Calculated properties

We ran r²SCAN on Mg2TiTa2N6 in C2/m and found that its unit-cell volume is 246.4 Å³, its number of formula units Z is 2 and its volume per atom is 11.20 Å³. We ran rev-vdW-DF2 on W2MoS4Te2 in Cm and found that its cell volume V (Z = 2) is 366.8 Å³. We ran SevenNet-0+D3(BJ) (machine-learned potential) on K2NiF4-type Rb2ZnF4 in I4/mmm and found that its volume of the conventional unit cell (14 atoms) is 240.1 Å³ and its volume per atom is 17.15 Å³. When CsPbInCl6 in P312 is calculated with MACE-MPA-0 (machine-learned potential), the unit cell volume is 357.7 Å³ and the number of atoms in the cell is 9. We ran r²SCAN on Mg3HgS4 in Pmn21 and found that its cell volume is 375.4 Å³ and its number of atoms in the cell is 16. When beta-cobalt sulfate is calculated with r2SCANh, the conventional cell volume (Z = 4) is 271.2 Å³. We ran r²SCAN on yttrium arsenate in P2$_1$/c, #14 and found that its unit cell volume (Z = 4) is 296.6 Å³. When Pd$_5$Ge$_2$Si$_3$ in C2/m, #12 is calculated with MACE-MPA-0 (machine-learned potential), the volume of the unit cell is 321.4 Å³ and the number of formula units Z is 2. When Pd$_2$Cu$_3$AuPt$_2$ in Fmmm, #69 is calculated with PET-OMAD-S (machine-learned potential), the conventional cell volume is 443.7 Å³ and the number of formula units Z is 4. When HfTaMn2 in P4/mmm is calculated with PET-OMat-S (machine-learned potential), the unit cell volume (Z = 1) is 60.03 Å³ and the volume per atom is 15.01 Å³. We ran r2SCAN+rVV10 on Pb$_2$LiRbBr$_6$ in R3, #146 and found that its volume of the unit cell (hexagonal axes) is 1032 Å³ and its number of formula units Z is 3. When Zn$_2$CdCu$_3$Te$_6$ in P3m1, #156 is calculated with r²SCAN, the unit cell volume is 332.1 Å³ and the number of atoms in the cell is 12. We ran LDA on Mg$_4$Sc in I4/m, #87 and found that its unit cell volume is 216.9 Å³ and its number of atoms in the cell is 10. When In$_3$Ir in Pnma, #62 is calculated with GGA-PBEsol, the conventional cell volume (16 atoms) is 328.4 Å³. When β-HfMo2O8 in C2/c is calculated with r²SCAN, the unit cell volume (Z = 4) is 568.0 Å³ and the volume per atom is 12.91 Å³. When lanthanum lutetium oxide in P3m1, #156 is calculated with MACE-MPA-0+D3(BJ) (machine-learned potential), the volume of the conventional unit cell is 71.62 Å³, the number of formula units Z is 1 and the volume per atom is 14.32 Å³. We ran r²SCAN on Sc$_2$BrF$_5$ in P4/mmm, #123 and found that its unit-cell volume (Z = 1) is 151.0 Å³ and its volume per atom is 18.87 Å³. We ran r2SCAN+U on MoLaO$_4$ in P2$_1$/c, #14 and found that its conventional cell volume (24 atoms) is 323.8 Å³ and its volume per atom is 13.49 Å³. We ran r²SCAN on dysprosium oxide in R$\bar{3}$c, #167 and found that its unit cell volume (hexagonal axes) is 435.0 Å³, its number of formula units Z is 6 and its volume per atom is 14.50 Å³. We ran MACE-MPA-0 (machine-learned potential) on CoNi2Ge6 in Immm and found that its unit-cell volume (18 atoms) is 283.0 Å³. When Ta$_4$HfC$_3$ in R$\bar{3}$m, #166 is calculated with r²SCAN, the volume of the conventional unit cell (hexagonal axes, 24 atoms) is 323.3 Å³. We ran r2SCAN+D4 on ScHS in P$\bar{6}$m2, #187 and found that its unit cell volume (3 atoms) is 36.93 Å³. We ran rVV10 on Hf2S3Se in P3m1 and found that its volume of the unit cell is 140.1 Å³ and its number of atoms in the cell is 6. When thortveitite-type cadmium pyrovanadate is calculated with GGA-PBEsol, the conventional cell volume is 309.0 Å³ and the number of formula units Z is 2. We ran r²SCAN on B1 lithium bromide and found that its unit cell volume (8 atoms) is 166.0 Å³ and its volume per atom is 20.75 Å³. When CaCd$_3$O$_4$ in Cmmm, #65 is calculated with MS-B86bl, the cell volume (Z = 2) is 219.6 Å³ and the volume per atom is 13.73 Å³. We ran r2SCAN+rVV10 on K2PuSe3 in C2/m and found that its unit cell volume (24 atoms) is 731.8 Å³ and its volume per atom is 30.49 Å³. We ran RPBE+D3 on BiLiMg in P4/nmm, #129 and found that its unit cell volume is 138.2 Å³ and its number of formula units Z is 2. We ran PET-OMat-S (machine-learned potential) on CoMn$_3$Y$_2$Si$_4$ in P$\bar{4}$m2, #115 and found that its unit cell volume (Z = 1) is 154.4 Å³ and its volume per atom is 15.44 Å³. When cuprous oxide in Pn$\bar{3}$m, #224 is calculated with MS2, the conventional cell volume (6 atoms) is 76.54 Å³. When potassium tetrachloroferrate(III) in I4$_1$/a, #88 is calculated with r2SCAN+rVV10, the unit cell volume is 664.6 Å³, the number of formula units Z is 4 and the volume per atom is 27.69 Å³. When PdPt$_2$Co$_9$ in P4/mmm, #123 is calculated with LDA, the unit cell volume (12 atoms) is 135.7 Å³ and the volume per atom is 11.31 Å³.